* Sr2SiSe2S2 [Ama2]: PBEsol, with HSE06's band energies momentum relaxation time τ_m of electrons 10 fs, electron mobility μ_e along the most favorable axis, from full electron–phonon matrix elements 28 cm²/(V s), abs(S) at n_e = 10¹⁸ cm⁻³ (same model) 450 uV/K, n-type density-of-states effective mass from HSE06 bands 0.73 m₀, ρ_acoustic/ρ_total for holes, to the nearest 5% 5 %, hole transport lifetime τ_tr 7 fs